First-principles data

baddeleyite-type HfO2, defect pair of interstitial lithium and oxygen-site sulfur / HSE (remark: S_O–Li_i(+7) may not be converged; the host may rearrange around S_O–Li_i(+7); a level of S_O–Li_i may be missing; shallow levels aren't counted) / highest charge state in which the defect is stable: 7 e
4H-SiC (P63mc), B on C's site next to P on C's site / HSE (remark: shallow levels aren't counted) / highest charge state in which the defect is stable: 1 e / most negative stable charge state: 0 e
GaN (gallium nitride), defect pair of a missing gallium atom and nitrogen-site arsenic / HSE (remark: As_N–v_Ga(0) can rearrange into a lower defect; As_N–v_Ga can rearrange into a lower defect; shallow levels aren't counted) / highest charge state in which the defect is stable: 0 e